First-principles data

Al$_4$GaTl$_3$ in R-3m by MACE-MPA-0 (machine-learned potential) -> unit cell volume (hexagonal axes) 552.0 Å³, number of formula units Z 3, volume per atom 23.00 Å³
inverse perovskite Sr$_3$GeO in Pnma by HSE06 -> unit cell volume (Z = 4) 516.8 Å³, volume per atom 25.84 Å³
TiScN$_2$ in R-3m by LDA -> unit cell volume (hexagonal axes) 118.7 Å³, number of atoms in the cell 12, volume per atom 9.894 Å³
Sr2Sc2(B2O5)(BO3)2 in P-1 by r2SCAN -> unit cell volume 220.6 Å³, number of formula units Z 1
ZrYF$_6$ in Fm-3m by r2SCAN -> unit cell volume (Z = 4) 629.3 Å³
B2 MgAg in Pm-3m by PBE -> unit cell volume 37.05 Å³, number of atoms in the cell 2
La2MgGa6 in P-3m1 by r2SCAN -> unit cell volume (Z = 1) 190.6 Å³
Fe$_8$CoZn$_3$O$_{16}$ in P-4m2 by r²SCAN+U -> unit cell volume (Z = 1) 301.8 Å³, volume per atom 10.78 Å³
Na2Zn2TeO6 in C2/m by r2SCAN -> unit cell volume (Z = 2) 264.0 Å³, volume per atom 12.00 Å³
AuAl in P21/m by r2SCAN -> unit cell volume (Z = 4) 136.7 Å³
MnFeCo3PtNi2 in P2/m by HSE06 -> unit cell volume (8 atoms) 100.1 Å³
Rh$_2$GeAs in Pmc2$_1$ by HSE12 -> unit cell volume 119.6 Å³, number of formula units Z 2
NaZn2AlO4 in I-42m by r²SCAN+D4 -> unit cell volume (16 atoms) 186.6 Å³, volume per atom 11.67 Å³
Ag4SnSe5 in I4/m by MACE-MPA-0 (machine-learned potential) -> unit cell volume (Z = 2) 441.7 Å³
chalcopyrite cadmium tin arsenide by PBEsol0 -> unit cell volume (Z = 4) 438.1 Å³, volume per atom 27.38 Å³
Pd$_3$PtP in C2/m by r2SCAN -> unit cell volume 303.0 Å³, number of atoms in the cell 20
dicalcium nitride in R-3m by MACE-MPA-0 (machine-learned potential) -> unit cell volume (hexagonal axes, 9 atoms) 211.4 Å³, volume per atom 23.49 Å³
BeNi$_2$V in P4/mmm by r2SCAN -> unit cell volume (Z = 1) 40.44 Å³
Bi$_3$O$_4$Br in P4/mmm by PBEsol -> unit cell volume 142.2 Å³, number of formula units Z 1, volume per atom 17.77 Å³
HfSi$_2$Ge$_3$ in P3m1 by PBE -> unit cell volume (Z = 1) 144.7 Å³, volume per atom 24.11 Å³
GaNaH$_3$ in P2$_1$/c by r2SCAN -> unit cell volume (Z = 4) 266.0 Å³, volume per atom 13.30 Å³
Cs4BiPO5 in Cm by PBEsol -> unit cell volume 555.8 Å³, number of formula units Z 2, volume per atom 25.26 Å³
Na3VTe4 in I-43m by PBEsol -> unit cell volume (16 atoms) 469.2 Å³
BaCd2Ge2 in I4/mmm by r2SCAN -> unit cell volume 251.3 Å³, number of atoms in the cell 10